Simulation summary

| crystal | space group | system | theory | energy relative to the C2 order with 50% unlike pairs [meV/atom] |
|---|---|---|---|---|
| Ag2B2SSe3 | P1 | P1 order with 42% unlike pairs | r²SCAN | 2.019 |